Within GGA-PBE, vacancy-ordered double perovskite cesium tellurium chloride is found to have a conventional cell volume of 1268 Å³ and a number of formula units Z of 4.

Within GGA-PBEsol, Al3CoRu2 in P4/mmm is found to have a conventional cell volume of 75.61 Å³ and a number of formula units Z of 1.

ZrGeSi in F222 was studied in PET-OMat-S (machine-learned potential), where its conventional cell volume (24 atoms) equals 421.4 Å³.

AgAs2 in Pnnm was studied in GGA-PBE, where its conventional cell volume (Z = 2) equals 138.5 Å³ and its volume per atom equals 23.08 Å³.

Within r²SCAN, EuLiF3 in Pnma is found to have a conventional cell volume (20 atoms) of 236.0 Å³.

Within r²SCAN, NaFeBF6 in P2/c is found to have a conventional cell volume of 271.4 Å³ and a number of formula units Z of 2.

Pb4SnSTe4 in R3m was studied in LDA, where its conventional cell volume (hexagonal axes) equals 925.1 Å³ and its number of formula units Z equals 3.

NbMnSi2 in Pmn21 was studied in GGA-PBEsol, where its conventional cell volume (8 atoms) equals 106.3 Å³.